formula; symmetry; functional; result
monoclinic Hg2Zn2(SO4)3; C2; the Bethe-Salpeter equation (on r2SCAN's bands); "BSE binding energy of the lowest singlet exciton 0.765 eV; energy of the first bright exciton relative to the lowest singlet exciton 0.000 meV; energy difference ΔE between the first non-dark singlet state and the lowest singlet state 0.000 meV; total oscillator strength of the lowest bright exciton 0.34 per nm³; first bright exciton's oscillator strength in its most strongly absorbed polarisation 1.0 per nm³; exciton singlet–triplet splitting 817.6 meV"
threefold vacancy in HfO2 at Δμ(O) = −2 eV; -; r2SCAN (Freysoldt); "E_relax for the first trapped electron 1.11 eV; optical detrapping energy of the first captured electron 2.95 eV; binding energy (BE) 0.000 eV"